SevenNet-l3i5 (machine-learned potential) predicts that NbRuMo4 in Cmm2 has a unit cell volume of 191.7 Å³ and a number of atoms in the cell of 12. r2SCAN meta-GGA predicts that HfTa2Al2 in P4/mbm has a volume of the conventional unit cell (10 atoms) of 176.1 Å³. r2SCAN meta-GGA gives LaIrPdGe₂ in I-4m2 a volume of the conventional unit cell of 191.5 Å³ and a number of atoms in the cell of 10. r2SCAN meta-GGA gives antifluorite Be2B in Fm-3m a unit-cell volume of 95.76 Å³ and a number of atoms in the cell of 12. rMS-RPBEl predicts that CsZnTlF₄ in I4mm has a volume of the unit cell (14 atoms) of 288.0 Å³. HSEsol predicts that cesium lead tribromide in P6₃mc has a cell volume V (10 atoms) of 407.2 Å³. HSE06 hybrid DFT gives Zn₂Si₂As₃P in C2 a volume of the unit cell of 334.6 Å³ and a number of formula units Z of 2. r2SCAN meta-GGA predicts that Ca₄Au₆In₂AlGa₇ in I-42m has a unit cell volume of 829.4 Å³ and a number of formula units Z of 2. HSE06 hybrid DFT predicts that KInS in P2₁/m has a conventional cell volume (6 atoms) of 187.6 Å³. r²SCANh predicts that BiMoN₃ in Pmc2₁ has a volume of the conventional unit cell of 141.9 Å³, a number of formula units Z of 2 and a volume per atom of 14.19 Å³. r2SCAN meta-GGA gives Ta₅Sn₂C₄ in P-3m1 a unit cell volume of 162.5 Å³ and a number of atoms in the cell of 11. r2SCAN meta-GGA predicts that TaWMo2 in Fm-3m has a cell volume V (16 atoms) of 258.4 Å³ and a volume per atom of 16.15 Å³. optB88-vdW gives YScGaN₃ in P3m1 a cell volume of 71.40 Å³, a number of formula units Z of 1 and a volume per atom of 11.90 Å³. GGA-PBEsol predicts that NiCuO₄ in Imma has a cell volume of 254.7 Å³ and a number of atoms in the cell of 24. r²SCANh gives Ba₃Hf₂GeO₉ in R-3m a unit cell volume (hexagonal axes) of 1894 Å³, a number of atoms in the cell of 135 and a volume per atom of 14.03 Å³. rev-vdW-DF2 predicts that HfTe₄ in P4/mcc has a unit-cell volume of 308.7 Å³ and a number of formula units Z of 2. HSEsol predicts that Ba₅Bi₂O₂ in Cc has a unit cell volume (Z = 4) of 1255 Å³. vdW-DF3-opt2 gives BaCu₂Al in R-3m a unit cell volume (hexagonal axes) of 268.9 Å³, a number of atoms in the cell of 12 and a volume per atom of 22.41 Å³. MACE-MPA-0+D3(BJ) (machine-learned potential) predicts that Sr₂HfTiO₆ in P4/mmm has a unit-cell volume of 130.4 Å³ and a number of formula units Z of 1. r2SCAN meta-GGA gives EuCu6HfSb6F42 in R-3 a unit-cell volume (hexagonal axes, 168 atoms) of 2624 Å³. HSE06 hybrid DFT predicts that CoCu₆ in R-3 has a cell volume V (hexagonal axes, 21 atoms) of 254.3 Å³. r²SCAN+rVV10 gives Y₆CrGe₂S₁₄ in P1 a unit-cell volume of 478.9 Å³ and a number of atoms in the cell of 23. r2SCAN meta-GGA gives Nb₃Co₂RuSi₃ in P3m1 a cell volume of 141.2 Å³, a number of atoms in the cell of 9 and a volume per atom of 15.69 Å³. r²SCAN+rVV10 predicts that YGe₂Br₆F in P-6m2 has a unit cell volume of 301.1 Å³ and a number of atoms in the cell of 10. PET-MAD-S 1.6 (machine-learned potential) predicts that HfWO4 in Pc has a unit cell volume of 131.3 Å³ and a number of formula units Z of 2. GGA-PBE gives dirhodium phosphide in Fm-3m a cell volume V of 170.4 Å³, a number of atoms in the cell of 12 and a volume per atom of 14.20 Å³. PBE+D3(BJ) predicts that WTaS2Se2 in P-6m2 has a unit-cell volume (Z = 1) of 115.7 Å³. DFT-LDA predicts that SbBN₂ in P-62m has a volume of the unit cell (Z = 3) of 141.7 Å³. r2SCAN meta-GGA gives LaPtCu₄ in P-6m2 a volume of the conventional unit cell (6 atoms) of 97.16 Å³. r²SCAN+rVV10 gives NaBi(IO₃)₄ in Cc a unit-cell volume of 2203 Å³, a number of formula units Z of 8 and a volume per atom of 15.30 Å³. OFR2 gives TiBr4 in Pa-3 a unit cell volume (Z = 8) of 1377 Å³. r2SCAN meta-GGA predicts that AuCdSn in F-43m has a unit cell volume (12 atoms) of 281.5 Å³.